DFT results

We ran r2SCAN+rVV10 on C5H9ClI5N5O (P-1, triclinic) and found that its V_zz(O) is -13.6 ×10²¹ V/m², its O-site field-gradient asymmetry parameter is 0.83, its O quadrupolar coupling constant C_Q (absolute value) is 8.45 MHz, its highest NQR transition frequency for O is 2.30 MHz, its V_zz(Cl) is 2.69 ×10²¹ V/m² and its Cl-site field-gradient asymmetry parameter is 0.33. When Mn2C (Pnnm, orthorhombic) is calculated with r²SCAN, the V_zz(Mn) is -4.02 ×10²¹ V/m², the Mn-site field-gradient asymmetry parameter is 0.65, the Mn quadrupolar coupling constant C_Q (absolute value) is 32.1 MHz, the highest NQR transition frequency for Mn is 8.99 MHz, the V_zz(C) is 0.49 ×10²¹ V/m² and the C-site field-gradient asymmetry parameter is 0.27. We ran r2SCAN+rVV10 on CsAtCl6 (R-3m) and found that its V_zz(Cs) is -2.03 ×10²¹ V/m², its Cs-site field-gradient asymmetry parameter is 0.00, its Cs quadrupolar coupling constant C_Q (absolute value) is 0.168 MHz, its highest NQR transition frequency for Cs is 0.036 MHz, its V_zz(At) is 4.38 ×10²¹ V/m² and its At-site field-gradient asymmetry parameter is 0.00. When SrAg2SnF8 (P2/m, monoclinic) is calculated with r²SCAN, the V_zz(Sn) is 11.9 ×10²¹ V/m² and the Sn-site field-gradient asymmetry parameter is 0.17.